DFT results

[r2SCAN meta-GGA] ZrNi4P2 in P42/mnm: imaginary dielectric function ε_2(633 nm) = 12
[r2SCAN meta-GGA] potassium hexafluorophosphate in Fm-3m: distance to the convex hull = 32 meV per atom, E_coh = 4.18 eV/atom, crystal density = 1.99 g cm⁻³; vs experiment: KPF6 (phase not stated): density = 2.591 g/cm³
[r2SCAN+rVV10] Ra2TeSe2 in I4/mmm: formation energy per atom = -1.80 eV/atom
[r2SCAN+U] SrCuNi2F8 in Cmmm: distance to the convex hull = 94 meV per atom, crystal density = 4.43 g cm⁻³